DFT results

crystal, symmetry, system, functional, result
HfTaAl4, F-43m, -, r2SCAN meta-GGA, incompressibility 143 GPa
Co4Mn3Fe, Im-3m, -, GGA-PBEsol, min. optical phonon freq. at Γ (imag. as negative) 180.0 1/cm
Sc impurity in Ni at T = 850 K, -, -, r2SCAN meta-GGA, "free energy of grain boundary segregation -0.909 eV; E_seg,min -1.041 eV; volume change per solute atom 7.507 Å³"
Sc5Al, Cmmm, "(110) slab, terminated by half a plane of Sc over Sc and Sc", r2SCAN meta-GGA, vacuum work function 3.10 eV